{"formula": "YCuIn", "sg": "P-62m", "xc": "r2SCAN", "electronic contribution to the CTE [×10⁻⁶ K⁻¹]": 0.3, "average Gruneisen parameter at 300 K": 1.76, "thermal pressure slope αV·KT at 300 K [MPa/K]": 3.4, "ΔVZP/V_static [% of volume]": 0.41}